Computed values

## GaNi$_3$Zn$_2$ (P4/mmm)
GGA-PBEsol results
unit cell volume (6 atoms): 69.98 Å³

## WPt3 (R-3m)
r2SCAN+rVV10 results
unit cell volume (hexagonal axes, Z = 3): 182.4 Å³

## CoRh$_2$W (Ama2)
SevenNet-0 (machine-learned potential) results
unit cell volume (Z = 4): 218.4 Å³
volume per atom: 13.65 Å³

## Al$_2$CoSr (Cmcm)
r²SCAN results
cell volume: 332.6 Å³
number of atoms in the cell: 16